Simulation summary

According to r2SCAN meta-GGA, TiPd4Sn (space group C2/m) has an energy above hull of 41 meV/atom, a cohesive energy of 4.63 eV/atom, a states at Fermi level of 0.52 per eV per atom, an unenhanced Sommerfeld coefficient of 7.32 mJ/(mol K²), a density of 10.42 g/cm³ and a formation energy with spin-orbit coupling of -0.569 eV/atom.
According to r2SCAN meta-GGA, CeMnIrSi2 (space group I-4m2) has an energy above hull of 0.0 meV/atom, a cohesive energy of 5.64 eV/atom, a states at Fermi level of 0.67 per eV per atom, an unenhanced Sommerfeld coefficient of 7.90 mJ/(mol K²), a density of 8.64 g/cm³ and a formation energy with spin-orbit coupling of -0.903 eV/atom.
At the r2SCAN meta-GGA level, La2Ir2Ag (space group Immm) shows an energy above hull of 57 meV/atom, a cohesive energy of 5.60 eV/atom, a states at Fermi level of 0.61 per eV per atom, an unenhanced Sommerfeld coefficient of 7.25 mJ/(mol K²), a density of 11.22 g/cm³ and a formation energy with spin-orbit coupling of -0.584 eV/atom.
According to r2SCAN meta-GGA, spinel CuCo2Se4 (space group Fd-3m) has an energy above hull of 0.0 meV/atom, a cohesive energy of 3.71 eV/atom, a states at Fermi level of 0.48 per eV per atom, an unenhanced Sommerfeld coefficient of 7.91 mJ/(mol K²) and a density of 6.70 g/cm³.